Computed values

Crystal; Space group; Case; Theory; Migration barrier for interstitial Cu along the easiest path, by HSE06 [eV]
orthorhombic Ba8Hf3Ta4O24; Cmmm, #65; ion: Cu, by: interstitial, directions: 1; a search for hops corrected in HSE06 (with a learned potential, which alone relaxed some or all structures); 3.82